## MnCoAl (P4/nmm)
DFT (PBEsol) results
unit cell volume (Z = 2): 67.48 Å³